{"compound": "Pt3AuB", "space_group": "R-3m", "method": "DFT (r2SCAN)", "unscreened plasma energy of free electrons [eV]": 6.02, "least unscreened plasma energy over polarisations [eV]": 5.00, "lowest plasmon [eV]": 23.80, "plasmonic quality −ε1/ε2 at 633 nm": 0.46, "sunlight absorbed by an opaque piece [%]": 35, "daylight through a 10 nm film [%]": 31}
{"compound": "vanadium pentachloride", "space_group": "P-1", "method": "r2SCAN+rVV10", "electron effective mass [electron masses]": 12.00}